Computed values

crystal, space group, functional, result
CaCuAsF, P4/nmm, PET-OMat-S (machine-learned potential), cell volume (8 atoms) 133.3 Å³; volume per atom 16.67 Å³
RbNaCu2H4, "F-43m, No. 216", DFT (LDA), cell volume 407.0 Å³; number of formula units Z 4; volume per atom 12.72 Å³